First-principles data

Crystal; Space group; Theory; Density of states at the Fermi level [per eV per atom]
Zr₆TiGa₂; P6̄2m, No. 189; r2SCAN; 0.78
ZnSn3Sb4; R3m; r2SCAN+rVV10; 0.17
La₂Pt₄Ga₃Bi; P4̄m2, No. 115; r2SCAN; 0.50
ZrNb2As; Cmcm; r2SCAN; 0.44
Ti₄IrIn; C2/m, No. 12; r2SCAN; 0.61
YMg₁₄Cu; P6̄m2, No. 187; r2SCAN; 0.44
NiRhIn₂; P4/mmm, No. 123; r2SCAN; 0.50
Pu₂H₃Cl; P3̄m1, No. 164; r2SCAN; 0.57